Calculated properties

ZnRu2La3 (space group P4/mmm); r2SCAN; ΔE_hull: 182 meV/atom; cohesive energy: 4.50 eV per atom; electronic density of states at the Fermi level N(E_F): 0.78 per eV per atom; unrenormalised electronic heat capacity coefficient: 11.04 mJ/(mol K²); crystallographic density D_x: 7.94 g/cm^3
Sn5Ba3 (space group Cmcm); r2SCAN; ΔE_hull: 11 meV/atom; cohesive energy: 3.52 eV per atom; electronic density of states at the Fermi level N(E_F): 0.46 per eV per atom; unrenormalised electronic heat capacity coefficient: 8.72 mJ/(mol K²); crystallographic density D_x: 5.86 g/cm^3; formation energy E_f calculated with spin–orbit coupling (SOC): -0.725 eV per atom